* rhombohedral AcCd2BiO6 (R3), N_O defect (site 1 of 2), 1 of 18 replaced: r2SCAN+D3(BJ) net spin moment of the cell 1 μB, largest spin moment on one atom 0.761 μB
* hexagonal BaNiO3 (P63mc), Cu_Ni defect, 1 of 6 replaced: PBEsol net spin moment of the cell 1 μB, largest spin moment on one atom 0.401 μB
* trigonal MgZn2S3 (P31m), As_S defect (next to 4 Zn), 1 of 18 replaced: r2SCAN net spin moment of the cell 0.999 μB, largest spin moment on one atom 0.251 μB
* RaMn2O3 (C2/m), neutral Mn vacancy, 36-atom cell: PBEsol net spin moment of the cell 3 μB, largest spin moment on one atom 3.845 μB
* monoclinic Na2Li2IrO4 (C2/m), V_O^0 defect (4-fold site), 27-site supercell: r2SCAN net spin moment of the cell 3 μB, largest spin moment on one atom 0.584 μB
* Na2MgAlF7 (Imma), neutral F vacancy (next to 1 Al and 1 Mg), 44-atom cell: r2SCAN net spin moment of the cell 1 μB, largest spin moment on one atom 0.063 μB
* beta-InSe (P63/mmc), Co substituting for Se, 25% Co: r2SCAN+rVV10+SOC (remark: doubtful) net spin moment of the cell 0.345 μB, largest spin moment on one atom 0.471 μB, largest orbital moment on one atom, in size 0.024 μB
* monoclinic CaCuF5 (C2/c), Na_Ca defect, 1 of 4 replaced: WC (remark: not the ground state; doubtful: the moment doesn't fit the electron count, so bands are partly filled on this k-mesh) net spin moment of the cell 3.263 μB, largest spin moment on one atom 0.469 μB